[r²SCAN+rVV10] SrCs₂B₃CN₂ (C2): theoretical band gap = 0.00 eV